monoclinic Ti6TeS (Pm, monoclinic) | r2SCAN meta-GGA | cell volume V 402.5 Å³ | number of formula units Z 3
trigonal Hg2Zn2Se2TeS (P3m1, trigonal) | optB88-vdW | cell volume V 222.0 Å³ | number of formula units Z 1
rhombohedral BAsO3 (R3, rhombohedral) | r2SCAN+rVV10 | cell volume V (hexagonal axes) 199.8 Å³ | number of atoms in the cell 15 | volume per atom 13.32 Å³
rhombohedral SrAl2NbO6 (R32, rhombohedral) | MACE-MPA-0 (machine-learned potential) | cell volume V (hexagonal axes, 30 atoms) 315.9 Å³
trigonal CsAu3Se2 (P-3m1, trigonal) | GGA-PBE | cell volume V 207.3 Å³ | number of formula units Z 1
trigonal V8Ge2C3N3 (P-3m1, trigonal) | r2SCAN meta-GGA | cell volume V (16 atoms) 166.7 Å³
orthorhombic Ca2InAlO5 (Cmc21, orthorhombic) | r2SCAN meta-GGA | cell volume V 434.9 Å³ | number of atoms in the cell 36
Nb3CoC4 (Pm-3m) | PET-OMat-S (machine-learned potential) | cell volume V (Z = 1) 86.75 Å³
L12 NbZn3 | GGA-PBEsol | cell volume V (Z = 1) 58.45 Å³
cubic Zn2Ge3O8 (P4332, cubic) | r2SCAN meta-GGA | cell volume V 554.8 Å³ | number of atoms in the cell 52
orthorhombic LiPd8Sb2 (Immm, orthorhombic) | r2SCAN meta-GGA | cell volume V 355.5 Å³ | number of formula units Z 2 | volume per atom 16.16 Å³
monoclinic C10H4As2S2 (P21/c, monoclinic) | r2SCAN+D4 | cell volume V (36 atoms) 543.3 Å³
orthorhombic SnHgSeTe (Pmn21, orthorhombic) | rev-vdW-DF2 | cell volume V (Z = 2) 235.8 Å³
hexagonal La2Au3Zn6 (P-62m, hexagonal) | r2SCAN meta-GGA | cell volume V (11 atoms) 220.7 Å³
rhombohedral silver tantalate (R3c, rhombohedral) | revPBE | cell volume V (hexagonal axes) 383.4 Å³ | number of formula units Z 6
hexagonal Zr3GeC2 (P63/mmc, hexagonal) | r2SCAN meta-GGA | cell volume V (Z = 2) 185.2 Å³ | volume per atom 15.43 Å³